Simulation summary

formula	space group	functional	r2SCAN-calculated energy of nondissociative adsorption of NH3 [eV]
(001)-oriented HfZnGe2 surface	P4/nmm	r2SCAN	-0.69
(10-14)-oriented Sc2SbS surface	R-3m	r2SCAN	-1.03
(001)-oriented Nd5AsS4 surface	I4/mmm	r2SCAN	-0.71